First-principles data

BaNb2O6 (Pmma) (-1.6% biaxial strain in the (010) plane) was studied in r2SCAN (remark: doubtful), where its harmonic mean of the directional hole effective masses equals 2.050 m₀.